Computed values

At the DFT-HSE06 level, Tl3CoBr5 (I4/mcm) shows a magnitude of the largest Co magnetic moment within atomic spheres of 2.60 μ_B.
At the r2SCAN shifted to the HSE06 gap level, Na3Sr2TaS6 (C2/m) shows a calculated excess of the optical onset over the energy gap of 0.24 eV, a direct absorption edge (α = 10 μm⁻¹) of 2.93 eV, a linear absorption coefficient (direct transitions, 589 nm) of 0.00 per μm and a theoretical maximum power conversion efficiency of a 0.5 μm thick solar cell from direct absorption of 7.1 %.
At the rVV10 level, 1T-ZrTe2 (+3% uniaxial deformation along [11-20]) shows a lowest zone-center optical phonon frequency (negative if imaginary) of 96.34 1/cm.
At the HSE06 + spin-orbit coupling level, n-type conduction in YI3 (R-3) shows a Seebeck coefficient (1e+18 cm⁻³ doping, 900 K) of -786 uV/K, a Seebeck coefficient (1e+19 cm⁻³ doping, 900 K) of -587 uV/K, a Seebeck coefficient (1e+20 cm⁻³ doping, 900 K) of -388 uV/K and a Seebeck coefficient (1e+21 cm⁻³ doping, 900 K) of -189 uV/K.
According to r2SCAN+rVV10, Ca3Ag2Zn2Sb4 (P-3m1) has an average partial charge on calcium by Bader partitioning of 1.43 e, an average partial charge on silver by Bader partitioning of -0.45 e, an average partial charge on zinc by Bader partitioning of 0.36 e and an average partial charge on antimony by Bader partitioning of -1.03 e.
At the DFT-r2SCAN level, La4Mg3Pd (P4/mmm) shows an unscreened Drude plasma frequency ħω_p of 3.16 eV, a lowest bare plasma energy over all polarisations of 3.02 eV, a lowest plasmon excitation energy of 10.44 eV, a localized surface plasmon resonance quality factor −ε1/ε2 at 633 nm of 0.30, a solar absorptance αs (opaque) of 40 % and a T_vis of a 10 nm film of 29 %.
According to DFT-r2SCAN, ZrPd12Sn3 (P4/mmm) has a Zr 4d partial density of states at the Fermi level per eV per Zr atom of 0.34, a Pd 4d partial density of states at the Fermi level per eV per Pd atom of 0.12, a Sn 5s partial density of states at the Fermi level per eV per Sn atom of 0.047 and a Sn 5p partial density of states at the Fermi level per eV per Sn atom of 0.33.
At the r2SCAN+U level, the (1 1 1) Ni2GeO4 surface (Fd-3m) (outermost layer a half layer of Ni, subsurface 4 O) shows a Ni surface-atom displacement along the outward normal, referenced to the slab center of -0.44 Å.